DFT results

Task: estimate the r²SCAN+rVV10 result for KAcSiS4 [P21/m].
Answer: convex hull distance ΔE_hull 0.0 meV atom⁻¹, cohesive energy per atom 4.85 eV per atom, density ρ 3.81 g cm⁻³ and E_form (SOC) -1.723 eV per atom

Q: What does r²SCAN+rVV10 give for tetragonal AsCaRb [P4/nmm, tetragonal]?
A: The convex hull distance ΔE_hull is 0.0 meV atom⁻¹, the cohesive energy per atom is 3.08 eV per atom and the density ρ is 3.23 g cm⁻³.

Q: What does r²SCAN give for Rb2AmO4 [I4/mmm] (remark: One compound that might be among its lowest competing phases, Rb8Am9O31 (structure by analogy, space group Pbcn, with 192 atoms in its primitive cell), went uncalculated, so the energy above the hull may be too low)?
A: The convex hull distance ΔE_hull is 0.0 meV atom⁻¹.

Q: What does r²SCAN give for cubic BaTiO3 [Pm-3m]?
A: The convex hull distance ΔE_hull is 9 meV atom⁻¹, the cohesive energy per atom is 6.45 eV per atom and the density ρ is 6.08 g cm⁻³.
In experiments on it, the density is 6.02 g/cm³ (cubic).

Task: estimate the r²SCAN result for rhombohedral CaK2O6Se2 [R-3m, rhombohedral].
Answer: convex hull distance ΔE_hull 0.0 meV atom⁻¹, cohesive energy per atom 4.16 eV per atom and density ρ 3.39 g cm⁻³

Q: What does r²SCAN give for SrPbZn2F8 [I-4]?
A: The convex hull distance ΔE_hull is 23 meV atom⁻¹, the cohesive energy per atom is 4.19 eV per atom, the density ρ is 5.46 g cm⁻³ and the E_form (SOC) is -2.943 eV per atom.

Task: estimate the r²SCAN+U+rVV10 result for MgMn2Br6 [C2/m].
Answer: convex hull distance ΔE_hull 0.0 meV atom⁻¹ and density ρ 4.22 g cm⁻³

Task: estimate the r²SCAN result for Al2CO [I-42d].
Answer: convex hull distance ΔE_hull 102 meV atom⁻¹, cohesive energy per atom 5.82 eV per atom and density ρ 3.05 g cm⁻³
In experiments on Al2CO (wurtzite, P63mc), the density is 3.09 g/cm³ (X-ray density).

Task: estimate the r²SCAN result for orthorhombic CuKO2Pd [Imma, orthorhombic].
Answer: convex hull distance ΔE_hull 35 meV atom⁻¹, cohesive energy per atom 3.80 eV per atom and density ρ 4.77 g cm⁻³

Q: What does r²SCAN+rVV10 give for monoclinic Cs2GeOSSe [C2/m, monoclinic]?
A: The convex hull distance ΔE_hull is 16 meV atom⁻¹, the cohesive energy per atom is 3.78 eV per atom and the density ρ is 4.02 g cm⁻³.

Q: What does r²SCAN+U give for trigonal Br6NaPuV [P-31c, trigonal]?
A: The convex hull distance ΔE_hull is 17 meV atom⁻¹ and the density ρ is 4.69 g cm⁻³.

Task: estimate the r²SCAN result for triclinic Ba2Cu3F14Mg [P-1, triclinic].
Answer: convex hull distance ΔE_hull 26 meV atom⁻¹, cohesive energy per atom 4.31 eV per atom and density ρ 4.96 g cm⁻³

Task: estimate the r²SCAN result for cubic BaCaO6SrW [F-43m, cubic].
Answer: convex hull distance ΔE_hull 38 meV atom⁻¹, cohesive energy per atom 6.12 eV per atom, density ρ 6.25 g cm⁻³ and E_form (SOC) -3.022 eV per atom

Q: What does r²SCAN+rVV10 give for LiAuBr4 [P21/c]?
A: The convex hull distance ΔE_hull is 0.0 meV atom⁻¹, the cohesive energy per atom is 2.61 eV per atom, the density ρ is 5.49 g cm⁻³ and the E_form (SOC) is -0.722 eV per atom.

Task: estimate the r²SCAN+U result for orthorhombic CoCuF4 [Cmmm, orthorhombic].
Answer: convex hull distance ΔE_hull 19 meV atom⁻¹ and density ρ 4.83 g cm⁻³

Q: What does r²SCAN+U give for monoclinic Mn2O4Ra [P21/m, monoclinic]?
A: The convex hull distance ΔE_hull is 22 meV atom⁻¹, the density ρ is 6.53 g cm⁻³ and the E_form (SOC) is -2.318 eV per atom.